Simulation summary

Calculations on AlNa3As2 (No. 72) with vdW-DF-C09 yield a volume of the conventional unit cell of 569.0 Å³ and a number of atoms in the cell of 24.
Calculations on Bi2SiO5 (No. 63) with DFT-r2SCAN yield a cell volume V (32 atoms) of 440.6 Å³.
With r2SCAN+U, we obtain for Cr2Nb4O13 (C2/m) a volume of the unit cell (38 atoms) of 496.7 Å³.
With MACE-MPA-0+D3(BJ) (machine-learned potential), we obtain for GaAlSc2O6 (No. 146) a unit-cell volume (hexagonal axes) of 308.5 Å³ and a number of formula units Z of 3.
Calculations on AlSi4C4N (P3m1) with DFT-r2SCAN yield a unit cell volume (10 atoms) of 103.6 Å³ and a volume per atom of 10.36 Å³.
With DFT-r2SCAN, we obtain for alpha-BaZn2As2 (Pnma) a unit cell volume of 465.8 Å³ and a number of formula units Z of 4.
With DFT-PBEsol, we obtain for Ni2MnZr (No. 38) a volume of the unit cell (Z = 2) of 113.0 Å³.
Calculations on Sr4GaRuO8 (Cmmm) with DFT-r2SCAN yield a cell volume of 381.1 Å³ and a number of atoms in the cell of 28.